Computed values

Q: What does DFT (r2SCAN) give for Gd3GaN in Pm-3m, no. 221?
A: The unit-cell volume is 110.8 Å³ and the number of formula units Z is 1.

Q: What does DFT (PBEsol) give for Ba3Ti2S7 in I4/mmm, no. 139?
A: The unit-cell volume (24 atoms) is 558.9 Å³ and the volume per atom is 23.29 Å³.

Task: estimate the mBEEF result for Cs2PdS2 in Immm, no. 71.
Answer: unit-cell volume 304.3 Å³, number of atoms in the cell 10 and volume per atom 30.43 Å³

Task: estimate the DFT (PBEsol) result for LiI in Fm-3m.
Answer: unit-cell volume 205.8 Å³ and number of atoms in the cell 8

Q: What does DFT (r2SCAN) give for ordered Cd0.5Hg0.5Se in Cm, no. 8?
A: The unit-cell volume (16 atoms) is 468.7 Å³ and the volume per atom is 29.29 Å³.

Task: estimate the PET-OMAD-S+D3(BJ) (machine-learned potential) result for InGaTe2S in Cm, no. 8.
Answer: unit-cell volume 529.8 Å³, number of formula units Z 4 and volume per atom 26.49 Å³

Q: What does DFT (r2SCAN) give for wurtzite copper(I) hydride?
A: The unit-cell volume (4 atoms) is 31.64 Å³ and the volume per atom is 7.910 Å³.

Q: What does PBE0 give for lead monoxide in Fm-3m, no. 225?
A: The unit-cell volume is 140.7 Å³ and the number of atoms in the cell is 8.

Task: estimate the DFT (r2SCAN) result for Nb3CuAg in I4mm.
Answer: unit-cell volume 166.7 Å³ and number of formula units Z 2

Task: estimate the DFT (r2SCAN) result for Ac3BiSe3 in R3c.
Answer: unit-cell volume (hexagonal axes) 1342 Å³, number of atoms in the cell 42 and volume per atom 31.95 Å³

Task: estimate the DFT (r2SCAN) result for hilgenstockite (TTCP).
Answer: unit-cell volume (60 atoms) 788.4 Å³

Task: estimate the r2SCANh result for Zn15PtO16 in Cm, no. 8.
Answer: unit-cell volume (Z = 2) 759.7 Å³